With PBEsol, we obtain for MoCo2 (Fd-3m) a lowest optical phonon frequency at Γ (imaginary shown as negative) of 38.67 1/cm.
Calculations on Ag6BiF12 (P-1, #2) with r2SCAN yield a stiffness coefficient c11 of 80.0 GPa, a stiffness coefficient c12 of 45.4 GPa, a stiffness coefficient c13 of 44.6 GPa, a stiffness coefficient c22 of 69.7 GPa, a stiffness coefficient c23 of 45.1 GPa and a stiffness coefficient c33 of 58.1 GPa.
With r2SCAN, we obtain for Ti2Pt2GaBi (I-42d, #122) a theoretical energy gap of 0.90 eV.
With r2SCAN+U+rVV10, we obtain for RbCrSn2Cl8 (P-1) an effective mass of holes at 6° to the c-axis of 1.4 m₀ and a hole eff. mass (4° from a) of 2.2 m₀.
Calculations on the LaGa3 (001) surface (C2/m, #12) (slab thickness = 13.9 Å) with r2SCAN yield an average nearest-neighbor distance ⟨dNN⟩ of 2.719 Å, a slab thickness between the outermost nuclei of 12.77 Å and a min. internuclear distance of 2.474 Å.
With r2SCAN, we obtain for Au7In3 (P-1, #2) a ρλ along the worst axis of 13.6 ×10⁻¹⁶ Ω m².
With r2SCAN, we obtain for KCrGeS3 (P21/m) a hull distance of 41 meV/atom, a crystal binding energy relative to isolated atoms of 3.81 eV/atom and a calculated density of 3.15 g cm⁻³.
With r2SCAN+U, we obtain for Sr3LaMn2W2O12 (P1, #1) (evaluated at temperature T = 300 K) a median mean free path of heat carriers of 37 nm, a κ-weighted median phonon speed of 2.8 km s⁻¹ and a median phonon lifetime (heat-carrying modes) of 11 ps.
With r2SCAN, we obtain for sodium tetrathiostannate (P-421c, #114) a ΔHf of -1.15 eV/atom.
With r2SCAN, we obtain for the OsIr2Al2Ge5 (111) surface (I4/mmm, #139) a γ_surf of 1.29 J/m².
With r2SCAN, we obtain for magnesium indium sulfide (Imma, #74) a ΔHf of -1.05 eV/atom.
With r2SCAN, we obtain for Ba3Si2 (P43212) a mean atomic volume of 33.8 Å³ per atom.
Calculations on CaZnSn (P63mc) with r2SCAN with spin–orbit coupling (remark: The undoped crystal's own electrons and holes change the coefficient by 10 μV/K or more up to 10²⁰ per cm³ at 300 K, up to 10²⁰ at 600 K and up to 10²⁰ at 900 K, and the second set's often at heavier doping and lower temperature too. Those values, of which some even have their sign reversed, hang on the overlap, and on giving electrons and holes the same relaxation time. r2SCAN can close a real gap) yield an undoped electrical conductivity over relaxation time along the a axis at 300 K of 64 ×10¹⁸ per Ω m s, an undoped electrical conductivity over relaxation time along the a axis at 600 K of 67 ×10¹⁸ per Ω m s, an undoped electrical conductivity over relaxation time along the a axis at 900 K of 72 ×10¹⁸ per Ω m s, an undoped electrical conductivity over relaxation time along the c axis at 300 K of 33 ×10¹⁸ per Ω m s, an undoped electrical conductivity over relaxation time along the c axis at 600 K of 34 ×10¹⁸ per Ω m s and an undoped electrical conductivity over relaxation time along the c axis at 900 K of 37 ×10¹⁸ per Ω m s.
With r2SCAN, we obtain for Tm3Pd4Ge4 (Immm, #71) an absorption cross section per particle volume (C_abs/V) for a small sphere immersed in water, 400 to 700 nm of 13 μm²/μm³ and an absorption cross section per particle volume (C_abs/V) for a small sphere immersed in water, 700 to 1350 nm of 6.0 μm²/μm³.
With r2SCAN with HSE06 band edges, we obtain for the O vacancy in BaAs2O6 (C2/c, #15) (Wyckoff site 8f, x = 0.18, y = 0.38, z = 0.04) (remark: further charges may be stable) a (2+/0) transition level above the valence band of 2.27 eV and a (2+/0) transition level below the conduction band of 2.73 eV.
With r2SCAN with spin–orbit coupling, we obtain for Fe2Pd6Cu (Fmmm, #69) an orbital moment of Cu for c-axis magnetisation of 0.009 μ_B and an orbital magnetic moment of copper with spins along the a axis of 0.008 μ_B.
Calculations on the Ba2Pd5Ge4 (021) surface (Cmce, #64) (terminated by 4 Ge over Ba and, on the other side, terminated by Pd over 4 Ge) with r2SCAN yield an average surface energy of 0.87 J/m² and a mean direction-averaged surface stress (tensile positive) of 1.4 N/m.
With r2SCAN, we obtain for Sc5Ir6Ga (Immm, #71) a rigidity modulus of 88.8 GPa, a Young's modulus of elasticity of 230 GPa, a Poisson's ratio σ of 0.30, a calculated density of 12.5 g cm⁻³, a hydrostatic bulk modulus of 189 GPa and an AU of 0.05.
With r2SCAN, we obtain for Cu3SiS4 (Pmn21, #31) an interband part of Im ε(ω) at a photon energy of 0.5 eV of 20, an interband part of Im ε(ω) at a photon energy of 0.75 eV of 8.4, an interband part of Im ε(ω) at a photon energy of 1 eV of 3.8, an interband part of Im ε(ω) at a photon energy of 1.25 eV of 1.3, an interband part of Im ε(ω) at a photon energy of 1.5 eV of 0.88 and an interband part of Im ε(ω) at a photon energy of 2 eV of 0.65.